Q: What does MACE-MPA-0 (machine-learned potential) give for CoNi3Al2 in P2/m?
A: The unit cell volume (Z = 1) is 69.61 Å³.

Q: What does HSE06+D3 give for CdAl4As4Se in I-4?
A: The conventional cell volume (20 atoms) is 460.6 Å³.